Computed values

compound; symmetry; system; theory; remark; result; lab value
CeCs2I6Li; No. 225; -; r2SCAN+U; -; formation energy -1.7 eV atom⁻¹; -
Ba2Hf3O8; No. 12; Ba vacancy (V_Ba), defect formation energy minimized over growth conditions; r2SCAN with HSE06 band edges; -; formation energy (E_F = E_g/2) 0.80 eV; -
Cu2O9RuSr3; No. 164; -; r2SCAN+U; -; "⟨V_Bader⟩(Sr) 15.4 Å³; ⟨V_Bader⟩(Cu) 7.3 Å³; ⟨V_Bader⟩(Ru) 9.0 Å³; ⟨V_Bader⟩(O) 11.8 Å³"; -
c-In2O3; -; Zn–Mo complex (Zn_In–Mo_In); hybrid DFT (HSE06); the host may rearrange around Zn_In(+1); binding energy E_b (positive if bound) for Fermi level at the host's own trapped hole's level 0.20 eV; -
Bi4Se3S3; Pmc21; -; r2SCAN with spin–orbit coupling; The undoped crystal's own electrons and holes change the coefficient by 10 μV/K or more up to 10¹⁹ per cm³ at 900 K, and the second set's often at heavier doping and lower temperature too. Those values hang on the gap, and on giving electrons and holes the same relaxation time. r2SCAN usually makes a gap too narrow. HSE06 gives these bands a gap of 1.11 eV; "a-axis Seebeck coefficient α_a (undoped, T = 600 K) -254 μV K⁻¹; a-axis Seebeck coefficient α_a (undoped, T = 900 K) -242 μV K⁻¹; S_b (undoped, 600 K) -114 μV K⁻¹; S_b (undoped, 900 K) -124 μV K⁻¹; intrinsic S_cc(600 K) -473 μV K⁻¹; intrinsic S_cc(900 K) -333 μV K⁻¹"; -
α-O2Re; -; -; DFT (r2SCAN); -; formation energy -1.6 eV atom⁻¹; formation enthalpy -432.6 kJ/mol (monoclinic, 298 K)
thallium(0001) coating on O-terminated PdCoO2(0001) (delafossite type); -; -; r2SCAN+rVV10; -; "reversible work per unit area to separate the interface into two free surfaces 2.48 J/m^2; min(W_sep, 2γ_metal) 0.94 J/m^2; wetting angle θ 0 °; metal–substrate distance 2.13 Å"; -
TiIrO4; Cmmm; -; DFT (r2SCAN); -; "elastic stiffness constant C44 120 GPa; elastic stiffness constant C55 91.0 GPa; elastic stiffness constant C66 33.9 GPa"; -
AcCrO6Sb; No. 9; -; r2SCAN+U; -; "antiferromagnetic transition temperature 6.2 K; molecular-field ordering temperature 9.9 K; Curie-Weiss temperature θ_CW -2.6 K; spin-wave bandwidth 3.3 meV; highest magnon speed 1.2 km/s; lowest spin-wave speed c_min 0.65 km/s"; -
FGa8N3Ti12; No. 155; without spin polarization; DFT (r2SCAN); -; formation energy -1.0 eV atom⁻¹; -
CaCu4Y; No. 216; -; r2SCAN-L; -; DOS within ~0.2 eV of E_F 0.574 states/eV per atom; -
Au2F8Zn; No. 14; -; DFT (r2SCAN); -; "average self-force constant of Zn 157 N/m; average self-force constant of Au 559 N/m; average self-force constant of F 152 N/m"; -
AlCuP4Si2; No. 7; -; DFT (r2SCAN); -; formation energy -0.4 eV atom⁻¹; -
AlCa2Cu3Si4; No. 115; -; DFT (r2SCAN); -; "real part of the dielectric constant at a wavelength of 633 nm 9.3; ε″(633 nm) 15"; -
LiPSr; No. 194; -; DFT (r2SCAN); -; formation energy -1.2 eV atom⁻¹; -
FZr; No. 166; -; r2SCAN+rVV10; -; "elastic stiffness constant C11 180 GPa; elastic stiffness constant C12 81.2 GPa; elastic stiffness constant C13 25.0 GPa; elastic stiffness constant C33 57.2 GPa; elastic stiffness constant C44 20.6 GPa; elastic stiffness constant C14 16.5 GPa"; -
GaRb2Se6Tl; No. 8; -; PET-OMat-S (machine-learned potential); "doubtful: it relaxed to a cell whose proportions differ from the given one's by over 8%; without LO-TO splitting"; highest optical phonon frequency at Γ 187 cm^-1; -
Ta2W3V4; P-3m1; -; LAK; -; DOS within ~0.2 eV of E_F 1.055 states/eV per atom; -
Cl4Cs3F3Pb2; No. 44; -; r2SCAN+rVV10; -; "calculated smallest direct band-gap energy E_g,dir 3.58 eV; calculated SOC-corrected band gap 2.56 eV"; -
O6TeTlV; No. 46; -; r2SCAN+U; -; average volume per atom 14 Å³ per atom; -
BiBr6K2Rb; No. 146; -; r2SCAN+rVV10; -; "nearest-neighbour Bi–Br distance 2.86 Å; nearest-neighbour K–Br distance 3.21 Å; nearest-neighbour Rb–Br distance 3.30 Å"; -
TlSn2(PO4)3; R-3c; -; DFT (r2SCAN); -; "average Tl Bader charge 0.87 e; average Sn Bader charge 2.80 e; average P Bader charge 3.92 e; average O Bader charge -1.52 e"; -
As2BaCd2O8; No. 148; -; DFT (r2SCAN); -; "m* of holes parallel to the (001) plane 3.3 mₑ; m*_h,∥c 5.1 mₑ"; -
BaN2SrZn; No. 107; -; DFT (r2SCAN); -; "average Ba Bader charge 1.35 e; average Sr Bader charge 1.49 e; average Zn Bader charge 0.53 e; average N Bader charge -1.69 e"; -